Calculated properties

CoSnSi (F-43m) by N12 -> unit cell volume 187.4 Å³, number of atoms in the cell 12
AgMg2GaS4 (I-42m) by r2SCAN+rVV10 -> unit cell volume (Z = 2) 349.9 Å³, volume per atom 21.87 Å³
Ti2MoAl3 (Cmmm) by N12 -> unit cell volume (12 atoms) 185.4 Å³, volume per atom 15.45 Å³
GeSb2S4 (I-4m2) by SevenNet-l3i5 (machine-learned potential) -> unit cell volume (14 atoms) 332.6 Å³
MgZnSb4 (Pc) by DFT-r2SCAN -> unit cell volume 402.2 Å³, number of formula units Z 2
TiN (P63/mmc) by DFT-PBE -> unit cell volume (4 atoms) 38.43 Å³
L21 GdCu2In by PET-OMat-S (machine-learned potential) -> unit cell volume (Z = 4) 296.6 Å³
Ti6Ge2N9 (R-3m) by DFT-r2SCAN -> unit cell volume (hexagonal axes, 51 atoms) 524.8 Å³, volume per atom 10.29 Å³
LaCoRhPt3 (Imma) by DFT-r2SCAN (remark: not the ground state) -> unit cell volume (24 atoms) 429.0 Å³, volume per atom 17.88 Å³
magnesium sulfide (R3m) by DFT (LDA) -> unit cell volume (hexagonal axes, 24 atoms) 526.6 Å³, volume per atom 21.94 Å³
SnI3Br (Pmn21) by r2SCAN+D3(BJ) -> unit cell volume (Z = 2) 449.0 Å³
PdFe2 (Fmmm) by PET-OMat-S (machine-learned potential) -> unit cell volume (Z = 4) 158.6 Å³
Tl2Cu3SnO6 (P-3m1) by r2SCAN+U+rVV10 -> unit cell volume 177.7 Å³, number of formula units Z 1
Ba2CaSiO (C2/m) by DFT-PBEsol -> unit cell volume (Z = 4) 532.8 Å³
Hg4SSeTe2 (P4/mmm) by DFT-PBE -> unit cell volume 210.2 Å³, number of formula units Z 1, volume per atom 26.28 Å³
La2AcNi6B6C3 (Fmmm) by DFT-r2SCAN -> unit cell volume 853.9 Å³, number of atoms in the cell 72
La3NbO7 (Cmcm) by DFT-r2SCAN -> unit cell volume 657.3 Å³, number of atoms in the cell 44
Ge8Si7C (R3m) by DFT-r2SCAN -> unit cell volume (hexagonal axes, 48 atoms) 971.1 Å³
Cd2ZnTe3 (Cc) by r2SCAN+rVV10 -> unit cell volume 774.5 Å³, number of formula units Z 4, volume per atom 32.27 Å³
Si4Ge2CSn (Cm) by GFN1-xTB (tight binding) -> unit cell volume (32 atoms) 651.4 Å³, volume per atom 20.36 Å³
ordered TiSSe0.75Te0.25 (P3m1) by r2SCAN+D3(BJ) -> unit cell volume (12 atoms) 251.9 Å³
RbKLiP (P21/m) by DFT-HSE06 -> unit cell volume (8 atoms) 241.0 Å³
ReRu (P3m1) by DFT-PBEsol -> unit cell volume (10 atoms) 139.2 Å³
CsLiSe (P42/mmc) by DFT-r2SCAN -> unit cell volume (6 atoms) 236.0 Å³, volume per atom 39.33 Å³